When a magnesium self-interstitial in Mg<sub>6</sub>Se<sub>5</sub>S (space group C2/m) (in the growth regime where the defect forms most readily) is calculated with r2SCAN with HSE06 band edges (remark: further charges may be stable), the defect formation energy with E<sub>F</sub> halfway between the VBM and CBM is 1.21 eV. When a zinc vacancy in RbZn<sub>2</sub>(BO<sub>3</sub>)Cl<sub>2</sub> (space group R32) (in the growth regime where the defect forms most readily) is calculated with r2SCAN with HSE06 band edges, the defect formation energy with E<sub>F</sub> halfway between the VBM and CBM is 2.71 eV. We ran r2SCAN+rVV10 with HSE06 band edges on an interstitial hydrogen atom in mercury zinc telluride (HgZnTe<sub>2</sub>) (space group P-4m2) (in the growth regime where the defect forms most readily) (remark: further charges may be stable) and found that its defect formation energy with E<sub>F</sub> halfway between the VBM and CBM is 1.66 eV. We ran r2SCAN with HSE06 band edges on a chlorine dopant on an oxygen site in NASICON-type NaSn<sub>2</sub>(PO<sub>4</sub>)<sub>3</sub> (space group R-3c) (at (0.02, 0.19, 0.91), Wyckoff 36f, defect E<sub>form</sub> minimized over allowed chemical potentials) and found that its defect formation energy with E<sub>F</sub> halfway between the VBM and CBM is 1.57 eV. When a nitrogen dopant on an oxygen site in gittinsite (CaZrSi<sub>2</sub>O<sub>7</sub>) (Wyckoff position 2b at (0, 0.23, 0.5), most favourable chemical potential limit for the defect) is calculated with r2SCAN with HSE06 band edges, the defect formation energy with E<sub>F</sub> halfway between the VBM and CBM is 1.44 eV. When S vacancy in Ba3SnTeS4 (space group Cmcm) (site 8g at 0.23 0.23 0.25, in the growth that favours it most) is calculated with r2SCAN+rVV10 with HSE06 band edges (remark: further charges may be stable), the defect formation energy with E<sub>F</sub> halfway between the VBM and CBM is 0.52 eV. We ran r2SCAN with HSE06 band edges on a lithium dopant on a zinc site in silver zinc indium sulfide (Ag<sub>2</sub>ZnIn<sub>2</sub>S<sub>5</sub>) (space group Cm) (in the growth regime where the defect forms most readily) and found that its defect formation energy with E<sub>F</sub> halfway between the VBM and CBM is 0.06 eV. We ran r2SCAN+rVV10 with HSE06 band edges on an aluminum-on-magnesium antisite in magnesium thioaluminate (space group R-3m) (in the growth regime where the defect forms most readily) and found that its defect formation energy with E<sub>F</sub> halfway between the VBM and CBM is -0.68 eV. When a silicon dopant on a boron site in huntite-type yttrium aluminium borate (Wyckoff position 9e (0.56, 0, 0.5), at the chemical potential limit most favorable to the defect) is calculated with r2SCAN with HSE06 band edges (remark: further charges may be stable), the defect formation energy with E<sub>F</sub> halfway between the VBM and CBM is 1.24 eV. When a fluorine dopant on an oxygen site in Ge(SO<sub>3</sub>)<sub>2</sub> (space group P2<sub>1</sub>/c) (Wyckoff position 4e (0.3, 0.72, 0.59), at the chemical potential limit most favorable to the defect) is calculated with r2SCAN with HSE06 band edges, the defect formation energy with E<sub>F</sub> halfway between the VBM and CBM is 1.11 eV. We ran r2SCAN with HSE06 band edges on a lithium dopant on a zinc site in stannite copper zinc tin sulphide (in the growth regime where the defect forms most readily) (remark: further charges may be stable) and found that its defect formation energy with E<sub>F</sub> halfway between the VBM and CBM is 0.26 eV. When Pm on Y's site in SrY2S4 (space group Pnma) (site 4c at 0.07 0.25 0.39, in the growth that favours it most) is calculated with r2SCAN with HSE06 band edges, the defect formation energy with E<sub>F</sub> halfway between the VBM and CBM is 0.03 eV. We ran r2SCAN with HSE06 band edges on a calcium-on-tellurium antisite in double perovskite Ba<sub>2</sub>CaTeO<sub>6</sub> (in the growth regime where the defect forms most readily) and found that its defect formation energy with E<sub>F</sub> halfway between the VBM and CBM is 3.79 eV. We ran r2SCAN with HSE06 band edges on a hydrogen self-interstitial in potassium magnesium hydride (K<sub>2</sub>MgH<sub>4</sub>) (space group I4/mmm) (host decomposition products as atomic reservoirs) and found that its defect formation energy with E<sub>F</sub> halfway between the VBM and CBM is 1.57 eV. We ran r2SCAN with HSE06 band edges on a chromium dopant on a scandium site in scandium indium oxide (Sc<sub>4</sub>In<sub>2</sub>O<sub>9</sub>) (space group P-3c1) (4d position, fractional coordinates 1/3, 2/3, 0.31, growth conditions that best promote this defect) and found that its defect formation energy with E<sub>F</sub> halfway between the VBM and CBM is 0.23 eV. We ran r2SCAN with HSE06 band edges on a boron vacancy in triboron silicide (space group Imma) (8h site at (0, 0.07, 0.73), under the most favorable growth conditions for the defect) (remark: further charges may be stable) and found that its defect formation energy with E<sub>F</sub> halfway between the VBM and CBM is 3.00 eV. When an interstitial hydrogen atom in tetragonal erbium(III) phosphate (in the growth regime where the defect forms most readily) is calculated with r2SCAN with HSE06 band edges (remark: further charges may be stable), the defect formation energy with E<sub>F</sub> halfway between the VBM and CBM is 2.32 eV. When Mg on Cu's site in Sr2CuGaO3S (space group P4/nmm) (in the growth that favours it most) is calculated with r2SCAN with HSE06 band edges, the defect formation energy with E<sub>F</sub> halfway between the VBM and CBM is 2.27 eV. We ran r2SCAN with HSE06 band edges on a selenium dopant on an arsenic site in cubic gallium monoarsenide (in the growth regime where the defect forms most readily) (remark: further charges may be stable) and found that its defect formation energy with E<sub>F</sub> halfway between the VBM and CBM is 0.38 eV. We ran r2SCAN+rVV10 with HSE06 band edges on an interstitial hydrogen atom in Bi<sub>2</sub>OS<sub>2</sub> (space group P4/nmm) (in the growth regime where the defect forms most readily) and found that its defect formation energy with E<sub>F</sub> halfway between the VBM and CBM is 0.57 eV. When interstitial La in rhombohedral LaAlO3 (space group R-3c) (in the growth that favours it most) is calculated with r2SCAN with HSE06 band edges, the defect formation energy with E<sub>F</sub> halfway between the VBM and CBM is 8.43 eV. When F on O's site in Pb(OH)Cl (space group C2/m) (in the growth that favours it most) is calculated with r2SCAN+rVV10 with HSE06 band edges (remark: further charges may be stable), the defect formation energy with E<sub>F</sub> halfway between the VBM and CBM is 1.30 eV. We ran r2SCAN with HSE06 band edges on a zirconium-on-samarium substitution (Zr_Sm) in Li₃SmSb₂ (space group P-3m1) (in the growth regime where the defect forms most readily) (remark: further charges may be stable) and found that its defect formation energy with E<sub>F</sub> halfway between the VBM and CBM is 0.63 eV. When interstitial Mg in Mg2NbN3 (space group C2/c) (in the growth that favours it most) is calculated with r2SCAN with HSE06 band edges (remark: further charges may be stable), the defect formation energy with E<sub>F</sub> halfway between the VBM and CBM is 1.47 eV. We ran r2SCAN with HSE06 band edges on an oxygen self-interstitial in orthorhombic bismuth vanadium tetraoxide (in the growth regime where the defect forms most readily) and found that its defect formation energy with E<sub>F</sub> halfway between the VBM and CBM is 2.36 eV. When a lanthanum dopant on a strontium site in strontium gallium oxide (Sr<sub>5</sub>Ga<sub>6</sub>O<sub>14</sub>) (space group P2<sub>1</sub>/c) (Wyckoff position 4e (0.41, 0.75, 0.0), at the chemical potential limit most favorable to the defect) is calculated with r2SCAN with HSE06 band edges, the defect formation energy with E<sub>F</sub> halfway between the VBM and CBM is -0.86 eV. We ran r2SCAN with HSE06 band edges on a silver-on-strontium antisite in strontium silver phosphide (SrAgP) (space group P6<sub>3</sub>/mmc) (in the growth regime where the defect forms most readily) (remark: further charges may be stable) and found that its defect formation energy with E<sub>F</sub> halfway between the VBM and CBM is 0.68 eV. We ran r2SCAN+rVV10 with HSE06 band edges on a tellurium-on-germanium antisite in Ag<sub>2</sub>GeTe<sub>2</sub>S (space group Cmc2<sub>1</sub>) (in the growth regime where the defect forms most readily) (remark: further charges may be stable) and found that its defect formation energy with E<sub>F</sub> halfway between the VBM and CBM is 0.77 eV. We ran r2SCAN+rVV10 with HSE06 band edges on an interstitial hydrogen atom in defect chalcopyrite CdAl<sub>2</sub>Te<sub>4</sub> (space group I-4) (in the growth regime where the defect forms most readily) and found that its defect formation energy with E<sub>F</sub> halfway between the VBM and CBM is 1.73 eV. When O on S's site in MgMo3S4 (space group P-1) (site 2i at 0.4 0.21 0.14, in the growth that favours it most) is calculated with r2SCAN with HSE06 band edges, the defect formation energy with E<sub>F</sub> halfway between the VBM and CBM is 1.20 eV. When a zirconium dopant on a lutetium site in zircon-type lutetium vanadate (space group I4<sub>1</sub>/amd) (in the growth regime where the defect forms most readily) is calculated with r2SCAN with HSE06 band edges (remark: further charges may be stable), the defect formation energy with E<sub>F</sub> halfway between the VBM and CBM is -0.98 eV. We ran r2SCAN with HSE06 band edges on Co on Sn's site in BaSn2O3 (space group C2/c) (in the growth that favours it most) (remark: further charges may be stable) and found that its defect formation energy with E<sub>F</sub> halfway between the VBM and CBM is 1.25 eV.